When Ba4Mn2O7 in Cmce (at 600 K) is calculated with r2SCAN+U, the phononic part of the thermal conductivity is 2.6 W/m·K, the isotopically pure lattice thermal conductivity is 2.6 W/m·K, the lattice contribution to the thermal conductivity with 100 nm grains is 2.0 W/m·K, the lattice heat diffusivity is 1.1 mm²/s, the isochoric heat capacity per unit volume is 2.43 MJ/(m³ K) and the heat-capacity-weighted mean anharmonic linewidth relative to frequency (%) is 4.8.

When holes in monoclinic AsIn3S3 in Cm is calculated with r2SCAN+SOC (remark: The undoped crystal's own electrons and holes change the coefficient by 10 μV/K or more up to 10¹⁹ per cm³ at 900 K, and the second set's often at heavier doping and lower temperature too. Those values hang on the gap, and on giving electrons and holes the same relaxation time. r2SCAN usually makes a gap too narrow. HSE06 gives these bands a gap of 1.25 eV), the thermoelectric power at 300 K and a carrier density of 1e+18 cm⁻³ is 589 uV/K, the thermoelectric power at 300 K and a carrier density of 1e+19 cm⁻³ is 391 uV/K, the thermoelectric power at 300 K and a carrier density of 1e+20 cm⁻³ is 198 uV/K and the thermoelectric power at 300 K and a carrier density of 1e+21 cm⁻³ is 33 uV/K.

We ran r2SCAN on cubic FePd7 in Fm-3m and found that its logarithmic volume derivative of the magnetic moment is 0.25 and its inverse volume compressibility is 186 GPa.

When an O monovacancy in monoclinic AsInLi4O6 in C2 (4c site (0.22, 0.15, 0.28)) is calculated with r2SCAN with HSE06 band edges (remark: further charges may be stable), the E_ZPL (hole capture, initial charge 0) is 2.54 eV, the reorganization energy for hole capture by the q = 0 defect is 1.36 eV, the average phonon energy ⟨ħω⟩ for hole trapping at a defect of charge 0 is 54 meV, the lower-bound Huang-Rhys factor for capture of a hole by the defect with charge 0 is 25.0, the classical activation barrier to radiationless hole capture at a centre of charge 0 is 0.26 eV and the E_em (radiative h⁺ capture, initial charge 0) is 1.19 eV.